DFT results

Compound; Symmetry; System; Functional; Result; measured
fluorite-type CuAl2; Fm-3m; -; PBE; "density 4.03 g/cm³; energy above competing phases -39 meV/atom; cohesive energy 3.65 eV/atom; states at Fermi level 0.29 per eV per atom"; CuAl2 (θ, I4/mcm): density 4.36 g/cm³
Pt4SnB2; I4/mcm; -; r2SCAN; "density 14.44 g/cm³; energy above competing phases 145 meV/atom; cohesive energy 5.69 eV/atom; states at Fermi level 0.42 per eV per atom"; -
Rb2W4O13; Cmm2; -; r2SCAN; "density 6.67 g/cm³; energy above competing phases 7 meV/atom; cohesive energy 6.07 eV/atom"; -
K2Ge2O5; Pbcn; without spin polarization; r²SCAN+U; density 3.14 g/cm³; -
Nd3Pd3Bi4; I-43d; -; r2SCAN; "density 10.22 g/cm³; energy above competing phases 72 meV/atom; states at Fermi level 0.66 per eV per atom"; -
Tl2CuRhBr6; I4/m; no spin; r²SCAN+rVV10; "density 6.66 g/cm³; cohesive energy 2.99 eV/atom"; -
Be2(CO3)F2; P321; -; r²SCAN+rVV10; "density 2.63 g/cm³; cohesive energy 5.66 eV/atom"; -
AgGaCl4; Cmcm; -; r2SCAN; "density 3.36 g/cm³; cohesive energy 2.95 eV/atom"; -
Be3VN3; P-6m2; -; PBE; "density 3.89 g/cm³; energy above competing phases 38 meV/atom; cohesive energy 5.68 eV/atom"; -
Hg(SCN)Cl; Pnma; -; r²SCAN+rVV10; "density 4.64 g/cm³; energy above competing phases 268 meV/atom; cohesive energy 3.59 eV/atom"; -
BeS2; I-42d; -; r2SCAN; "density 2.35 g/cm³; energy above competing phases 221 meV/atom; cohesive energy 3.83 eV/atom"; -
anti-bixbyite Be3P2; -; -; r²SCAN+rVV10; "density 2.24 g/cm³; energy above competing phases 28 meV/atom; cohesive energy 4.05 eV/atom"; density 2.24 g/cm³ (cubic, 298 K)
C2N4TeS; Cm; -; r²SCAN+D4; "density 3.15 g/cm³; energy above competing phases 455 meV/atom"; -
Li8SnO6; R-3; -; PBE; "density 3.32 g/cm³; energy above competing phases -14 meV/atom; cohesive energy 4.19 eV/atom"; -
NaLi2N; P6_3/mmc; -; r2SCAN; "density 1.83 g/cm³; energy above competing phases 233 meV/atom; cohesive energy 2.34 eV/atom"; -
cubic TaC; -; -; r²SCAN+rVV10; "density 14.50 g/cm³; energy above competing phases -39 meV/atom; cohesive energy 8.75 eV/atom; states at Fermi level 0.30 per eV per atom"; density 14.5 g/cm³ (cubic, 293 K), cohesive energy 1635 kJ/mol, or 8.473 eV per atom (B1)
ErMnC2; Amm2; -; r2SCAN; "density 8.28 g/cm³; energy above competing phases -3 meV/atom; states at Fermi level 0.31 per eV per atom"; -
LaRu2AsP; P4/nmm; -; PBEsol; "density 8.40 g/cm³; states at Fermi level 0.51 per eV per atom"; -
La2NiPtO6; R-3; -; r2SCAN; "density 8.46 g/cm³; energy above competing phases 10 meV/atom; cohesive energy 5.90 eV/atom"; -
ScVCO2; P3m1; -; r²SCAN+rVV10; "density 4.21 g/cm³; energy above competing phases 700 meV/atom; cohesive energy 6.39 eV/atom"; -
NbVCN; R3m; -; r2SCAN; "density 7.06 g/cm³; energy above competing phases 135 meV/atom; cohesive energy 6.74 eV/atom; states at Fermi level 0.42 per eV per atom"; -
Zr6B2S7; P-31m; -; PBE; "density 3.97 g/cm³; energy above competing phases 235 meV/atom; cohesive energy 6.03 eV/atom; states at Fermi level 0.20 per eV per atom"; -
YRh2Al2; P4/nmm; -; r2SCAN; "density 6.55 g/cm³; cohesive energy 5.41 eV/atom; states at Fermi level 0.492 per eV per atom"; -
NaLaNbMoO6; P21; -; r2SCAN; "density 5.88 g/cm³; energy above competing phases 41 meV/atom; cohesive energy 6.21 eV/atom"; -